Simulation summary

Q: What does PET-OMAD-S (machine-learned potential) give for Ta₂NbVO₁₀ (space group Pm)?
A: The unit cell volume is 235.7 Å³ and the number of atoms in the cell is 14.